Computed values

L12 titanium trialuminide | HSE06 hybrid DFT | average DOS within approximately ±0.4 eV of the Fermi level 0.434 states/eV per atom